| Crystal | Space group | Method | Remark | Result |
|---|---|---|---|---|
| hexagonal Ta3AsSe3 | P63/m | GGA-PBEsol | - | unit cell volume (Z = 2) 292.5 Å³; volume per atom 20.89 Å³ |
| rock salt SnSe | Fm-3m | r²SCAN | - | unit cell volume (8 atoms) 217.7 Å³; volume per atom 27.21 Å³ |
| tetragonal TiAgAl5 | P4/mmm | HSE | - | unit cell volume 119.1 Å³; number of formula units Z 1; volume per atom 17.01 Å³ |
| cubic Mg3Cu3P4 | P-43m | r²SCAN | - | unit cell volume (Z = 1) 176.7 Å³ |
| tetragonal MgHgZn2Te4 | I-4 | HSE | - | unit cell volume 506.3 Å³; number of formula units Z 2 |
| Mn4AlC2As | P-6m2 | GGA-PBEsol | - | unit cell volume (Z = 1) 85.71 Å³ |
| tetragonal TaRu3Si2 | P4/mmm | GGA-PBEsol | - | unit cell volume 79.96 Å³; number of atoms in the cell 6 |
| tetragonal CuCd2AlSe4 | I-4 | r2SCAN+rVV10 | - | unit cell volume (Z = 2) 393.4 Å³ |
| orthorhombic CuMoO4 | Cmcm | r²SCAN | - | unit cell volume 312.2 Å³; number of atoms in the cell 24 |
| rhombohedral NpB2Ge | R-3m | PET-OMat-S (machine-learned potential) | - | unit cell volume (hexagonal axes, Z = 9) 576.2 Å³ |
| LuAg2 | P6/mmm | mBEEF | - | unit cell volume (3 atoms) 62.56 Å³; volume per atom 20.85 Å³ |
| monoclinic NaFeO2 | C2/m | PET-OMat-S (machine-learned potential) | - | unit cell volume 87.81 Å³; number of formula units Z 2 |
| orthorhombic Ag3B5O9 | P212121 | r²SCAN | - | unit cell volume 698.4 Å³; number of atoms in the cell 68 |
| hexagonal VTe2 | P63mc | BEEF-vdW | doubtful | unit cell volume 165.2 Å³; number of atoms in the cell 6 |
| orthorhombic Ca4NiCo3 | Pmm2 | GGA-PBEsol | - | unit cell volume 169.6 Å³; number of atoms in the cell 8 |
| tetragonal LaTiAl2O6 | P4/mmm | GGA-PBE | - | unit cell volume 103.1 Å³; number of atoms in the cell 10 |